With r2SCAN, we obtain for Ca1 Cu1 Np1 Se3 in No. 63 a minimum Cu–Se interatomic distance of 2.44 angstrom, a minimum Np–Se interatomic distance of 2.92 angstrom and a minimum Ca–Se interatomic distance of 3.00 angstrom.
Calculations on Y3GaO in Cmcm with r2SCAN yield a minimum Y–O interatomic distance of 2.44 angstrom and a minimum Y–Ga interatomic distance of 3.00 angstrom.
With r2SCAN, we obtain for α-K3NiO2 a minimum Ni–O interatomic distance of 1.75 angstrom and a minimum K–O interatomic distance of 2.55 angstrom.
With r2SCAN+rVV10, we obtain for Bi2 La3 Se1 in No. 71 a minimum La–Se interatomic distance of 3.15 angstrom and a minimum La–Bi interatomic distance of 3.24 angstrom.